First-principles data

- HgCu₂SiTe₂Se₂ [Fmm2], at a temperature of 300 K: r2SCAN+rVV10 force from third-order IFCs as % of that from second-order IFCs at classical thermal displacements 22, percent 4-phonon contribution to τ⁻¹ of heat-carrying phonons 30, 100 × κ_C/(κ_P + κ_C) 9
- LiMgVO4 [Cmcm], at 300 K: r²SCAN force from third-order IFCs as % of that from second-order IFCs at classical thermal displacements 16, percent 4-phonon contribution to τ⁻¹ of heat-carrying phonons 8, 100 × κ_C/(κ_P + κ_C) 6
- FeCaF₅ [P2₁/c], at a temperature of 300 K: r2SCAN+U force from third-order IFCs as % of that from second-order IFCs at classical thermal displacements 20, percent 4-phonon contribution to τ⁻¹ of heat-carrying phonons 26, 100 × κ_C/(κ_P + κ_C) 45
- RbC₄O₂N₂H₃S [C2/m], at a temperature of 300 K: r²SCAN force from third-order IFCs as % of that from second-order IFCs at classical thermal displacements 13, percent 4-phonon contribution to τ⁻¹ of heat-carrying phonons 22
- double perovskite Sc₂MnNiO₆, at a temperature of 600 K: r2SCAN+U force from third-order IFCs as % of that from second-order IFCs at classical thermal displacements 19, percent 4-phonon contribution to τ⁻¹ of heat-carrying phonons 18, 100 × κ_C/(κ_P + κ_C) 35
- B2 AlRh, at a temperature of 300 K: r²SCAN force from third-order IFCs as % of that from second-order IFCs at classical thermal displacements 14, percent 4-phonon contribution to τ⁻¹ of heat-carrying phonons 5, 100 × κ_C/(κ_P + κ_C) 0.00
- BeTe [R-3m], at 300 K: r2SCAN+rVV10 force from third-order IFCs as % of that from second-order IFCs at classical thermal displacements 19, percent 4-phonon contribution to τ⁻¹ of heat-carrying phonons 8, 100 × κ_C/(κ_P + κ_C) 0.00